Simulation summary

crystal, space group, system, method, remark, result
GaRh3 (111) surface, Pm-3m, 10.9 Å thick film, DFT-PBEsol, -, surface energy 1.79 J m⁻²
Ta3ZrW2, P4/mmm, "+3% uniaxial strain along [001], other dimensions held", DFT-HSE06, -, frequency of the lowest Γ-point optical mode (negative values denote imaginary frequencies) 43.45 cm^-1
V2Ba2TeO10, Pbca, -, DFT-HSE06, -, calculated direct gap Eg^dir 4.32 eV; calculated Eg^SOC 4.27 eV; calculated Eg^dir (with SOC) 4.31 eV
Fr4MnCl6, R-3c, -, r2SCAN+U+rVV10, -, bulk modulus K 17 GPa
ZrS3, P21/m, +0.75% uniaxial strain along [100], r2SCAN+D3(BJ), -, frequency of the lowest Γ-point optical mode (negative values denote imaginary frequencies) 83.07 cm^-1
RuSrF6, P-1, -, DFT-r2SCAN, -, energy above the hull (EAH) 0.0 meV atom⁻¹; E_coh 4.54 eV/atom; density 4.89 g cm⁻³
InY3O6, Cmc2_1, at 300 kelvin, DFT-r2SCAN, -, median heat-carrier MFP 19 nm; median vg of heat-carrying phonons 2.7 km/s; median relaxation time of heat-carrying phonons 6.6 ps
Sn8PbGe, P4/m, -, DFT (LDA), doubtful: it includes the strain energy of another functional's geometry, ΔHf 0.06 eV/atom
CuK2F4 (100) surface, Cmce, "outermost layer F, subsurface K", DFT-r2SCAN, -, "calculated Eg,surf 1.31 eV"
TbZrSb, I4/mmm, -, r2SCAN+rVV10, -, pressure coefficient of the highest-frequency mode 2.6 cm-1/GPa; Grueneisen coefficient of the highest-lying vibrational mode 1.04; γ_min for phonon modes with ω ≥ 50 cm-1 0.7; K 86 GPa
WSr3O6, R-3, H interstitial, r2SCAN with HSE06 band edges, -, number of unpaired electrons in the +1 charge state 0.00; number of unpaired electrons in the 0 charge state 1; number of unpaired electrons in the -1 charge state 0.00
LiEu2CN2Br3, Fd-3m, -, DFT-r2SCAN, -, energy above the hull (EAH) 0.0 meV atom⁻¹; E_coh 4.64 eV/atom; density 5.14 g cm⁻³